Computed values

* ScNi4Sn (F-43m): PBEsol with spin–orbit coupling superconducting gap Δ 0.029 meV, λL 82 nm, coherence length 1300 nm, electronic specific heat coefficient γ including electron-phonon enhancement 13 mJ/(K² mol of formula units), electronic density of states N(EF) for both spin directions 0.65 per eV per atom, Drude plasma frequency 2.8 eV
* L21 Ni2TiIn: DFT-r2SCAN superconducting gap Δ 0.36 meV, spread in the pairing gap Δ 71 %, λL 65 nm, coherence length 110 nm, electronic specific heat coefficient γ including electron-phonon enhancement 13 mJ/(K² mol of formula units), electronic density of states N(EF) for both spin directions 0.86 per eV per atom